Simulation summary

NaLaRuH6 [F-43m] by DD-RSH-CAM+SOC => calculated minimum direct energy gap 4.837 eV
cubic SrCl2(110) on top of tetragonal SrS2(112) by r2SCAN+rVV10 => work of separation per unit area 0.610 J/m^2, smallest cross-interface atomic separation 2.87 Å, dipole-induced potential shift at the interface -0.515 eV
TiRhSi [Pnma] by r²SCAN => a-axis resistivity at 300 K 160 μΩ·cm, resistivity ρb at T = 300 K 110 μΩ·cm, electrical resistivity along the c axis at 300 K 94 μΩ·cm
Bi3Rb3Te2SSe3 [Cm] by PET-OMat-S (machine-learned potential) => atomic volume 34.8 Å³ per atom
WNa3O4Cl [P4/nmm] by HSE06 => calculated Eg 6.26 eV
potassium yttrium borohydride (KY(BH4)4) [Cmcm], conduction electrons by r2SCAN+SOC => Seebeck coefficient at 600 K and a carrier concentration of 1e+18 cm⁻³ -691 μV K⁻¹, Seebeck coefficient at 600 K and a carrier concentration of 1e+19 cm⁻³ -493 μV K⁻¹, Seebeck coefficient at 600 K and a carrier concentration of 1e+20 cm⁻³ -296 μV K⁻¹, Seebeck coefficient at 600 K and a carrier concentration of 1e+21 cm⁻³ -111 μV K⁻¹
AgPuTeSe [C2/m] by r2SCAN+rVV10 => spacing between the uppermost valence band and the next one of like spin 0.01 eV
PbCd3STe3 [P3m1] by PET-OMat-S+D3(BJ) (machine-learned potential) => atomic volume 34.6 Å³ per atom
AlCa11Sb9 [Iba2], antimony-121 Mössbauer spectra by r2SCAN+rVV10 => average Mössbauer isomer shift (IS) referenced to InSb 1.04 mm/s
Ir2Mg2SrB [P4/mmm] by r²SCAN => 11 component of the elastic stiffness tensor in Voigt notation 277 GPa, 12 component of the elastic stiffness tensor in Voigt notation 67.2 GPa, 13 component of the elastic stiffness tensor in Voigt notation 34.7 GPa, 33 component of the elastic stiffness tensor in Voigt notation 105 GPa, 44 component of the elastic stiffness tensor in Voigt notation 46.7 GPa, 66 component of the elastic stiffness tensor in Voigt notation 63.4 GPa
HfRb2Cl4F2 [C2/m] by r2SCAN+rVV10 => mean Rb Bader volume 26.6 Å3, mean Hf Bader volume 10.8 Å3, mean Cl Bader volume 30.5 Å3, mean F Bader volume 17.1 Å3
Ni4ZrAs2 [P42/mnm] by LDA => elastic shear modulus 79 GPa, elastic modulus (E) 210 GPa